First-principles data

compound; space group; functional; remark; result
Sc₆HfZrO₁₂ (scandium hafnium zirconium oxide); Pm, No. 6; HSE06; -; "unit cell volume 219.5 Å³; number of formula units Z 1; volume per atom 10.97 Å³"
B2 NiMn; -; r2SCAN; -; "unit cell volume (Z = 1) 24.91 Å³; volume per atom 12.45 Å³"
zinc-blende ZnSe; -; SevenNet-0 (machine-learned potential); -; "unit cell volume 189.2 Å³; number of formula units Z 4; volume per atom 23.65 Å³"
rock-salt ScN; Fm-3m; PBE; -; "unit cell volume (Z = 4) 91.80 Å³; volume per atom 11.48 Å³"
Zn2LaAs2; P-3m1; LDA; -; "unit cell volume 104.1 Å³; number of atoms in the cell 5; volume per atom 20.82 Å³"
Mo1 S6 Te4 W4; Cm, No. 8; rVV10; -; unit cell volume (30 atoms) 661.2 Å³
NiB; Cmcm; r2SCAN; -; "unit cell volume 63.20 Å³; number of atoms in the cell 8"
Y-Au-Zn compound YAuZn₄; F-43m, No. 216; MACE-MPA-0 (machine-learned potential); -; "unit cell volume 420.5 Å³; number of atoms in the cell 24; volume per atom 17.52 Å³"
CrCoP; Pnma; PET-OMat-S (machine-learned potential); -; "unit cell volume 134.0 Å³; number of atoms in the cell 12"
Sr-Ni-In compound SrNiIn₃; Fmm2, No. 42; r²SCAN+rVV10; -; "unit cell volume 479.6 Å³; number of formula units Z 4"
Cu4 Hf1 Sc1 Si8 Zr2; I4mm, No. 107; PBEsol; -; "unit cell volume (Z = 2) 481.7 Å³; volume per atom 15.05 Å³"
Mo-Rh-Co compound Mo₃Rh₂Co; P-6m2, No. 187; HSE06; doubtful; "unit cell volume 84.93 Å³; number of formula units Z 1"
Au2 S3 Si1; Cmc2₁, No. 36; MACE-MPA-0+D3(BJ) (machine-learned potential); doubtful: it relaxed to a cell whose proportions differ from the given one's by over 8%; unit cell volume (24 atoms) 508.2 Å³
C4 Si1 Ta1 V2; P3m1, No. 156; PET-OMAD-S (machine-learned potential); -; "unit cell volume 93.35 Å³; number of formula units Z 1"
RuRhCo2; Cmmm; r²SCAN+rVV10; doubtful; unit cell volume (Z = 2) 101.1 Å³
vanadium disilicide; Fddd, No. 70; PBEsol; -; unit cell volume (24 atoms) 298.7 Å³
Mg-Hf-Rh compound Mg₃HfRh₄; R-3m, No. 166; r2SCAN; -; unit cell volume (hexagonal axes, Z = 3) 367.9 Å³
HgZrTa2O8; Cm; SevenNet-0+D3(BJ) (machine-learned potential); -; "unit cell volume 322.5 Å³; number of formula units Z 2"
Co1 Ir1 Nb2 Si4 Zr2; C222, No. 21; r2SCAN; -; unit cell volume (20 atoms) 326.0 Å³
Ba₂PdCuP₂ (barium palladium copper phosphide); P-6m2, No. 187; r2SCAN; -; "unit cell volume (6 atoms) 143.5 Å³; volume per atom 23.92 Å³"
CuGaAl₂O₅ (copper gallium aluminum oxide); P3m1, No. 156; r2SCAN; -; "unit cell volume (Z = 1) 89.01 Å³; volume per atom 9.890 Å³"
Ru-Cu compound RuCu; P4/mmm, No. 123; revPBE; -; "unit cell volume 26.70 Å³; number of formula units Z 1"
Mg₃Au₂Ge₄ (magnesium gold germanide); C2/m, No. 12; HSE06; -; unit cell volume (Z = 2) 346.6 Å³
ruthenium dioxide; P4₂/mnm, No. 136; HSE06; -; "unit cell volume 62.64 Å³; number of atoms in the cell 6"
K₂TiWN₄ (potassium titanium tungsten nitride); I-4, No. 82; HSE06; -; "unit cell volume 278.8 Å³; number of atoms in the cell 16"
Ti-Ru compound Ti₃Ru; Fm-3m, No. 225; HSE06; doubtful: the cells may be in different spin or electronic states, so their differences needn't come from the stated change; unit cell volume (16 atoms) 244.8 Å³
Al4SnSb2Te; I-42m; r2SCAN; -; "unit cell volume 478.3 Å³; number of atoms in the cell 16; volume per atom 29.90 Å³"
Mg3ZnSe4; Pm-3m; SevenNet-l3i5 (machine-learned potential); -; "unit cell volume 164.4 Å³; number of formula units Z 1"
Ge1 Hf2 Si1 Y2; P4mm, No. 99; SCAN; -; unit cell volume (6 atoms) 133.9 Å³
Zr₃SnO₈ (zirconium tin oxide); P2, No. 3; PBEsol; -; unit cell volume (Z = 1) 145.8 Å³
scheelite lithium gadolinium fluoride; -; rev-vdW-DF2; -; unit cell volume (Z = 4) 301.2 Å³
BaGa₃Si (barium gallium silicide); I4mm, No. 107; MS0; -; "unit cell volume 217.6 Å³; number of atoms in the cell 10"